Computed values

Task: estimate the r2SCAN result for Ta₅Nb₆W [Immm].
Answer: distance to the convex hull 24 meV atom⁻¹, cohesive energy (E_coh) 7.20 eV atom⁻¹, density of states at the Fermi energy 1.20 per eV per atom, Sommerfeld constant without mass enhancement 34.0 mJ/(mol K²), density 12.78 g/cm3 and ΔHf (incl. SOC) 0.000 eV atom⁻¹

Q: What does r2SCAN give for NaSi6 [Cmcm]?
A: The distance to the convex hull is 63 meV atom⁻¹, the cohesive energy (E_coh) is 4.11 eV atom⁻¹, the density of states at the Fermi energy is 0.26 per eV per atom, the Sommerfeld constant without mass enhancement is 4.27 mJ/(mol K²) and the density is 2.39 g/cm3.
Measurements on it find a density of 2.395 g/cm³.

Q: What does r2SCAN give for HfPtIn [P6̄2c]?
A: The distance to the convex hull is 1 meV atom⁻¹, the cohesive energy (E_coh) is 5.68 eV atom⁻¹, the density of states at the Fermi energy is 0.33 per eV per atom, the Sommerfeld constant without mass enhancement is 2.31 mJ/(mol K²), the density is 14.12 g/cm3 and the ΔHf (incl. SOC) is -0.865 eV atom⁻¹.

Q: What does r2SCAN give for Ni₃Pd₂Pt₆ [P1̄]?
A: The distance to the convex hull is 64 meV atom⁻¹, the cohesive energy (E_coh) is 5.17 eV atom⁻¹, the density of states at the Fermi energy is 0.88 per eV per atom, the Sommerfeld constant without mass enhancement is 22.8 mJ/(mol K²), the density is 16.55 g/cm3 and the ΔHf (incl. SOC) is -0.050 eV atom⁻¹.

Q: What does r2SCAN give for YSc₂Ni₄Ge₄ [Immm]?
A: The distance to the convex hull is 2 meV atom⁻¹, the cohesive energy (E_coh) is 5.00 eV atom⁻¹, the density of states at the Fermi energy is 0.39 per eV per atom, the Sommerfeld constant without mass enhancement is 10.1 mJ/(mol K²) and the density is 6.89 g/cm3.

Q: What does r2SCAN give for SrNiCuAl₅ [Imm2]?
A: The distance to the convex hull is 0.0 meV atom⁻¹, the cohesive energy (E_coh) is 3.96 eV atom⁻¹, the density of states at the Fermi energy is 0.26 per eV per atom, the Sommerfeld constant without mass enhancement is 4.96 mJ/(mol K²) and the density is 4.07 g/cm3.

Task: estimate the r2SCAN+rVV10 result for Ba₈Bi₅Sb [I4̄].
Answer: distance to the convex hull 23 meV atom⁻¹, cohesive energy (E_coh) 3.57 eV atom⁻¹, density of states at the Fermi energy 1.05 per eV per atom, Sommerfeld constant without mass enhancement 34.6 mJ/(mol K²), density 6.38 g/cm3 and ΔHf (incl. SOC) -1.212 eV atom⁻¹

Task: estimate the r2SCAN result for MnFeGa [P6₃/mmc].
Answer: distance to the convex hull 72 meV atom⁻¹, cohesive energy (E_coh) 3.68 eV atom⁻¹, density of states at the Fermi energy 0.22 per eV per atom, Sommerfeld constant without mass enhancement 1.53 mJ/(mol K²) and density 7.50 g/cm3